When SmTaO4 (samarium tantalate) [P2/c] (temperature: 300) is calculated with r2SCAN meta-GGA, the κph ∥ c (300 K, BTE, r2SCAN) is 8.49 W/(m·K).
When ZnFeO3 [P-1] is calculated with r2SCAN+U, the largest atom-resolved magnetic moment is 3.29 μB, the magnetization is 0.00 T and the energy by which FM order is favored over the best competing order is -43 meV per magnetic atom.